Simulation summary

## CaHfBi (P4/nmm)
r2SCAN+rVV10 results
bulk modulus: 63 GPa

## Sc5Co (C2/m)
PBEsol results
bulk modulus: 66 GPa

## ScAlSi (I4/mmm)
PBEsol results
bulk modulus: 102 GPa

## Ni2BiS (Fmm2)
r2SCAN+rVV10 results
bulk modulus: 80 GPa

## BaMnSn2Se4 (Cmcm)
r2SCAN+rVV10 results
bulk modulus: 48 GPa

## Zn3Ga2Al2 (P-1)
r2SCAN results
bulk modulus: 72 GPa

## Ho4GaS3 (Pm-3m)
PBEsol results
bulk modulus: 94 GPa

## Li3NbO4 (I-42m)
GAM results
bulk modulus: 57 GPa